DFT results

amorphous Nb0.7Zr0.3O2.01N0.22 on GaN; r²SCAN with hybrid band edges (remark: a learned potential made the glass); valence-edge offset (barrier for holes from GaN into Nb₀.₇Zr₀.₃O₂.₀₁N₀.₂₂) 0.764 eV
Co7Ni5 (Pmm2); r²SCAN; Js 1.49 T; spin polarization P at the Fermi energy -72 %
WMo₂Ge₆(010) surface (Immm), 4.1 Å thick; HSEsol; mean density of states in a window of roughly ±0.2 eV centred on EF 0.816 states/eV per atom
Hf₅P₂Te₄ (R-3m); r²SCAN+rVV10; layer thickness between outermost atomic planes 17.00 Å; layer strain upon isolation from the bulk 0.0 %; basal spacing of the crystal 20.38 Å; distance of closest approach between atoms of different layers 4.02 Å
ScHf₄Ru₅ (P4/mmm); r²SCAN; interband ε2 at 0.5 eV 21; interband ε2 at 0.75 eV 14; interband ε2 at 1 eV 12; interband ε2 at 1.25 eV 18; interband ε2 at 1.5 eV 24; interband ε2 at 2 eV 23
B2 CsBr; r²SCAN; effective mass of electrons 0.32 m_e
hexagonal Ru (0001)/PbFCl-type BaHBr (001) junction; r²SCAN+rVV10; minimum interfacial distance 2.63 Å; interface dipole potential 1.03 eV
BaZnF₄ (Cmc2₁); r²SCAN; largest component of the Pockels tensor 1.39 pm/V; largest EO figure of merit n³r 5.15 pm/V; maximum electro-optic figure of merit n³r/ε (ε along the field) 0.47 pm/V
La₃Rh₂Ir (C2/m); r²SCAN; ⟨ε2^inter⟩ (800–2500 nm) 23
SrPb₂IrO₆ (P2₁/c); r²SCAN; 2p orbital population per O atom (occupied states) 4.9; centre of gravity of the occupied O 2p states with respect to the Fermi energy -3.42 eV
Sr₄TiRuO₈ (Cmmm), Mössbauer signal from 99Ru nuclei; r²SCAN; Ru isomer shift relative to Ru metal -0.21 mm/s; ruthenium nuclear quadrupole coupling e²Qq 1.16 mm/s; electric field gradient Vzz at Ru 15.0 ×10²¹ V/m²; EFG asymmetry parameter η at the Ru site 0.00
TiGeO4 (Pmn21); r²SCAN+D3(BJ) (remark: doubtful: it includes the strain energy of another functional's geometry); enthalpy of formation -2.60 eV per atom
SnSiP₃ (Pnma); r²SCAN with spin–orbit coupling (remark: The undoped crystal's own electrons and holes change the coefficient by 10 μV/K or more up to 10²¹ per cm³ at 300 K, up to 10²¹ at 600 K and up to 10²¹ at 900 K, and the second set's often at heavier doping and lower temperature too. Those values, of which some even have their sign reversed, hang on the overlap, and on giving electrons and holes the same relaxation time. r2SCAN can close a real gap. HSE06 gives these bands no gap); Seebeck coefficient along c at zero doping and T = 300 K -6 μV K⁻¹; Seebeck coefficient along c at zero doping and T = 600 K -13 μV K⁻¹; Seebeck coefficient along c at zero doping and T = 900 K -17 μV K⁻¹
SrCa₂F₆ (I4/mmm), valence-band holes; HSE06 with spin–orbit coupling; Seebeck coefficient at 600 K and a carrier concentration of 1e+18 cm⁻³ 867 μV K⁻¹; Seebeck coefficient at 600 K and a carrier concentration of 1e+19 cm⁻³ 668 μV K⁻¹; Seebeck coefficient at 600 K and a carrier concentration of 1e+20 cm⁻³ 471 μV K⁻¹; Seebeck coefficient at 600 K and a carrier concentration of 1e+21 cm⁻³ 277 μV K⁻¹
KMgH3 (Pm-3m), at 300 K; r²SCAN; ω at 50% κph accumulation (100 nm grains) 118 cm-1; ω at 90% κph accumulation (100 nm grains) 286 cm-1
Rb₂SnSbH (P2₁/m); r²SCAN+rVV10; √⟨u_a²⟩ of Sb at 298 K 0.153 Å; b-axis RMS displacement of Sb at 298 K 0.138 Å; rms displacement of Sb along c at 298 K 0.171 Å; √⟨u_a²⟩ of H at 298 K 0.207 Å; b-axis RMS displacement of H at 298 K 0.209 Å; rms displacement of H along c at 298 K 0.279 Å